Computed values

| Compound | Symmetry | Method | Result |
|---|---|---|---|
| RbBiCl3F | Pmma | r2SCAN, of the electrons alone, at long wavelengths | optical birefringence 0.332; RI 1.839 |
| pyrite-type MgTe2 | - | DFT-r2SCAN | electronic contribution to the dielectric constant from r2SCAN 8.65 |